First-principles data

| crystal | space group | method | remark | computed band gap with SOC [eV] |
|---|---|---|---|---|
| DyAuPb | F-43m | r²SCAN | 4f levels left out | 0.00 |